With r2SCAN meta-GGA, we obtain for MoAgSbO₆ (space group P-31c) a 4d orbital population per Ag atom (occupied states) of 9.8, an Ag 4d-band center vs. VBM (occupied states) of -1.38 eV, a 4d orbital population per Mo atom (occupied states) of 3.3, a Mo 4d-band center vs. VBM (occupied states) of -5.39 eV, a 5s orbital population per Sb atom (occupied states) of 0.7 and a Sb 5s-band center vs. VBM (occupied states) of -8.93 eV. With r2SCAN+U, we obtain for BaMgTiF7 (space group P21/c) a 5p orbital population per Ba atom (occupied states) of 6.0, a Ba 5p-band center vs. VBM (occupied states) of -12.37 eV, a 3d orbital population per Ti atom (occupied states) of 1.9, a Ti 3d-band center vs. VBM (occupied states) of -3.61 eV, a 2p orbital population per F atom (occupied states) of 5.7 and a F 2p-band center vs. VBM (occupied states) of -5.55 eV. Calculations on Bi₂TmO₄Br (space group P4/mmm) with r2SCAN meta-GGA yield a 2p orbital population per O atom (occupied states) of 5.0, an O 2p-band center vs. VBM (occupied states) of -2.53 eV, a 4p orbital population per Br atom (occupied states) of 5.5 and a Br 4p-band center vs. VBM (occupied states) of -1.81 eV. With r2SCAN+rVV10, we obtain for C₅H₉O₄PS (space group Pna2₁) a 2p orbital population per C atom (occupied states) of 2.7, a C 2p-band center vs. VBM (occupied states) of -5.04 eV, a 1s orbital population per H atom (occupied states) of 0.7, a H 1s-band center vs. VBM (occupied states) of -5.11 eV, a 3p orbital population per P atom (occupied states) of 1.4 and a P 3p-band center vs. VBM (occupied states) of -5.78 eV. With r2SCAN+rVV10, we obtain for C₁₆H₉MnO₆ (space group P-1) a 3d orbital population per Mn atom (occupied states) of 5.9, a Mn 3d-band center vs. VBM (occupied states) of -1.31 eV, a 1s orbital population per H atom (occupied states) of 0.6, a H 1s-band center vs. VBM (occupied states) of -6.15 eV, a 2p orbital population per C atom (occupied states) of 2.6 and a C 2p-band center vs. VBM (occupied states) of -4.91 eV. With r2SCAN meta-GGA, we obtain for InScO (space group R-3m) a 3d orbital population per Sc atom (occupied states) of 1.4, a Sc 3d-band center vs. EF (occupied states) of -4.98 eV, a 5s orbital population per In atom (occupied states) of 1.2, an In 5s-band center vs. EF (occupied states) of -5.26 eV, a 5p orbital population per In atom (occupied states) of 2.0 and an In 5p-band center vs. EF (occupied states) of -2.98 eV. Calculations on SnCuLu (space group P6₃mc) with r2SCAN meta-GGA yield a 5d orbital population per Lu atom (occupied states) of 2.3, a Lu 5d-band center vs. EF (occupied states) of -2.93 eV, a 4f orbital population per Lu atom (occupied states) of 14, a Lu 4f-band center vs. EF (occupied states) of -5.42 eV, a 3d orbital population per Cu atom (occupied states) of 9.7 and a Cu 3d-band center vs. EF (occupied states) of -3.59 eV. With r2SCAN meta-GGA, we obtain for La2Ga6Al (space group P-3m1) a 4p orbital population per Ga atom (occupied states) of 2.0, a Ga 4p-band center vs. EF (occupied states) of -3.19 eV, a 3p orbital population per Al atom (occupied states) of 2.0 and an Al 3p-band center vs. EF (occupied states) of -3.72 eV.